Simulation summary

| Formula | Space group | Functional | Hull distance [meV atom⁻¹] | Crystal density [g/cm3] |
|---|---|---|---|---|
| orthorhombic CsFeF3 | Cmmm, no. 65 | r2SCAN+U | 20 | 5.24 |